Calculated properties

According to r2SCAN+rVV10, Cs3Sc2Cl9 in R-3c, #167 has a molar heat capacity at constant volume at 50 K of 148 J/(mol K), a molar heat capacity at constant volume at 100 K of 244 J/(mol K), a molar heat capacity at constant volume at 200 K of 311 J/(mol K), a molar heat capacity at constant volume at 298 K of 330 J/(mol K), a molar heat capacity at constant volume at 600 K of 344 J/(mol K) and a molar heat capacity at constant volume at 1000 K of 347 J/(mol K). According to r2SCAN+U, Li8CoO6 in P63cm, #185 has a molar heat capacity at constant volume at 50 K of 14 J/(mol K), a molar heat capacity at constant volume at 100 K of 70 J/(mol K), a molar heat capacity at constant volume at 200 K of 195 J/(mol K), a molar heat capacity at constant volume at 298 K of 267 J/(mol K), a molar heat capacity at constant volume at 600 K of 342 J/(mol K) and a molar heat capacity at constant volume at 1000 K of 362 J/(mol K). According to r2SCAN+U, CoNbO4 in C2/m, #12 has a molar heat capacity at constant volume at 50 K of 7.8 J/(mol K), a molar heat capacity at constant volume at 100 K of 33.0 J/(mol K), a molar heat capacity at constant volume at 200 K of 78.6 J/(mol K), a molar heat capacity at constant volume at 298 K of 105.0 J/(mol K), a molar heat capacity at constant volume at 600 K of 135.0 J/(mol K) and a molar heat capacity at constant volume at 1000 K of 144.0 J/(mol K). According to r2SCAN+rVV10, Ba3MgUS6 in R-3c, #167 has a molar heat capacity at constant volume at 50 K of 84 J/(mol K), a molar heat capacity at constant volume at 100 K of 172 J/(mol K), a molar heat capacity at constant volume at 200 K of 239 J/(mol K), a molar heat capacity at constant volume at 298 K of 256 J/(mol K), a molar heat capacity at constant volume at 600 K of 270 J/(mol K) and a molar heat capacity at constant volume at 1000 K of 273 J/(mol K). At the DFT-r2SCAN level, Mg2ZnS3 in Cc, #9 shows a molar heat capacity at constant volume at 50 K of 28.2 J/(mol K), a molar heat capacity at constant volume at 100 K of 67.8 J/(mol K), a molar heat capacity at constant volume at 200 K of 115.2 J/(mol K), a molar heat capacity at constant volume at 298 K of 132.0 J/(mol K), a molar heat capacity at constant volume at 600 K of 145.2 J/(mol K) and a molar heat capacity at constant volume at 1000 K of 148.2 J/(mol K). According to DFT-r2SCAN, Er2OS2 in P21/c, #14 has a molar heat capacity at constant volume at 50 K of 28.0 J/(mol K), a molar heat capacity at constant volume at 100 K of 62.5 J/(mol K), a molar heat capacity at constant volume at 200 K of 97.0 J/(mol K), a molar heat capacity at constant volume at 298 K of 110.0 J/(mol K), a molar heat capacity at constant volume at 600 K of 120.5 J/(mol K) and a molar heat capacity at constant volume at 1000 K of 123.0 J/(mol K). According to DFT-r2SCAN, n = 2 Ruddlesden–Popper Sr3Ti2O7 has a molar heat capacity at constant volume at 50 K of 43 J/(mol K), a molar heat capacity at constant volume at 100 K of 115 J/(mol K), a molar heat capacity at constant volume at 200 K of 202 J/(mol K), a molar heat capacity at constant volume at 298 K of 244 J/(mol K), a molar heat capacity at constant volume at 600 K of 282 J/(mol K) and a molar heat capacity at constant volume at 1000 K of 293 J/(mol K). According to DFT-r2SCAN, double perovskite Ba2ErRuO6 has a molar heat capacity at constant volume at 50 K of 48 J/(mol K), a molar heat capacity at constant volume at 100 K of 107 J/(mol K), a molar heat capacity at constant volume at 200 K of 174 J/(mol K), a molar heat capacity at constant volume at 298 K of 205 J/(mol K), a molar heat capacity at constant volume at 600 K of 236 J/(mol K) and a molar heat capacity at constant volume at 1000 K of 244 J/(mol K). At the DFT-r2SCAN level, Rb3PdH5 in P4/mbm, #127 shows a molar heat capacity at constant volume at 50 K of 73.8 J/(mol K), a molar heat capacity at constant volume at 100 K of 98.1 J/(mol K), a molar heat capacity at constant volume at 200 K of 125.1 J/(mol K), a molar heat capacity at constant volume at 298 K of 147.6 J/(mol K), a molar heat capacity at constant volume at 600 K of 185.4 J/(mol K) and a molar heat capacity at constant volume at 1000 K of 205.2 J/(mol K). According to DFT-r2SCAN, ScAl2CON in R-3m, #166 has a molar heat capacity at constant volume at 50 K of 5.4 J/(mol K), a molar heat capacity at constant volume at 100 K of 25.2 J/(mol K), a molar heat capacity at constant volume at 200 K of 70.8 J/(mol K), a molar heat capacity at constant volume at 298 K of 100.8 J/(mol K), a molar heat capacity at constant volume at 600 K of 133.8 J/(mol K) and a molar heat capacity at constant volume at 1000 K of 143.4 J/(mol K). At the DFT-r2SCAN level, NaCuO2 in C2/m shows a molar heat capacity at constant volume at 50 K of 10.8 J/(mol K), a molar heat capacity at constant volume at 100 K of 33.2 J/(mol K), a molar heat capacity at constant volume at 200 K of 62.4 J/(mol K), a molar heat capacity at constant volume at 298 K of 77.2 J/(mol K), a molar heat capacity at constant volume at 600 K of 92.8 J/(mol K) and a molar heat capacity at constant volume at 1000 K of 97.2 J/(mol K). At the r2SCAN+U level, SnVO2 in C2/m, #12 shows a molar heat capacity at constant volume at 50 K of 16.8 J/(mol K), a molar heat capacity at constant volume at 100 K of 37.2 J/(mol K), a molar heat capacity at constant volume at 200 K of 68.0 J/(mol K), a molar heat capacity at constant volume at 298 K of 82.4 J/(mol K), a molar heat capacity at constant volume at 600 K of 94.8 J/(mol K) and a molar heat capacity at constant volume at 1000 K of 98.0 J/(mol K). According to r2SCAN+rVV10, Cs2O2 in Immm, #71 has a molar heat capacity at constant volume at 50 K of 41.2 J/(mol K), a molar heat capacity at constant volume at 100 K of 66.8 J/(mol K), a molar heat capacity at constant volume at 200 K of 84.0 J/(mol K), a molar heat capacity at constant volume at 298 K of 90.0 J/(mol K), a molar heat capacity at constant volume at 600 K of 96.4 J/(mol K) and a molar heat capacity at constant volume at 1000 K of 98.4 J/(mol K). According to r2SCAN+U, MnPtTeO6 in P-31c has a molar heat capacity at constant volume at 50 K of 22.5 J/(mol K), a molar heat capacity at constant volume at 100 K of 62.1 J/(mol K), a molar heat capacity at constant volume at 200 K of 125.1 J/(mol K), a molar heat capacity at constant volume at 298 K of 163.8 J/(mol K), a molar heat capacity at constant volume at 600 K of 205.2 J/(mol K) and a molar heat capacity at constant volume at 1000 K of 216.9 J/(mol K). According to DFT-r2SCAN, Mg3WN4 in Pmn21 has a molar heat capacity at constant volume at 50 K of 14.4 J/(mol K), a molar heat capacity at constant volume at 100 K of 46.4 J/(mol K), a molar heat capacity at constant volume at 200 K of 104.8 J/(mol K), a molar heat capacity at constant volume at 298 K of 140.0 J/(mol K), a molar heat capacity at constant volume at 600 K of 180.0 J/(mol K) and a molar heat capacity at constant volume at 1000 K of 192.0 J/(mol K). According to DFT-r2SCAN, In5GaS8 in I-4 has a molar heat capacity at constant volume at 50 K of 120 J/(mol K), a molar heat capacity at constant volume at 100 K of 223 J/(mol K), a molar heat capacity at constant volume at 200 K of 304 J/(mol K), a molar heat capacity at constant volume at 298 K of 326 J/(mol K), a molar heat capacity at constant volume at 600 K of 343 J/(mol K) and a molar heat capacity at constant volume at 1000 K of 347 J/(mol K).